monoclinic Al4 Ge3 O12 (space group C2/m) | r2SCAN | net moment 0.00 μB/formula unit
farringtonite-type Co3(PO4)2 | r2SCAN+U | net moment 0.00 μB/formula unit
Mg2Mn2SiGe (space group Imma) | PBEsol+SOC (remark: not the ground state) | net moment 4.35 μB/formula unit
NaBaAs (space group P63/mmc) | HSEsol | net moment 0.00 μB/formula unit
filled β-cristobalite-type CsTaN2 | PBE | net moment 0.00 μB/formula unit
orthorhombic O3 Sc1 V1 (space group Ibca) | r2SCAN (remark: the magnetic order is undecided) | net moment 2.0 μB/formula unit
cubic Au1 Cu3 O2 (space group I4132) | r2SCAN+U | net moment 0.00 μB/formula unit
cubic Au1 Cd6 Ga1 Mg24 S32 (space group P-43m) | r2SCANh | net moment 0.00 μB/formula unit
tetragonal Ag2 Ca1 O4 (space group I41/a) | HSE06 | net moment 0.00 μB/formula unit
orthorhombic Co1 S1 Se1 Zn1 (space group I212121) | r2SCAN | net moment 0.00 μB/formula unit
Heusler MnPd2Sb (space group Fm-3m) | LDA | net moment 4.22 μB/formula unit
orthorhombic Cd1 Ce1 Cs1 Se3 (space group Cmcm) | r2SCAN+rVV10 | net moment 0.00 μB/formula unit